* Ba2TlVO6 in #87: r²SCAN (remark: doubtful) effective mass of electrons 0.32 m0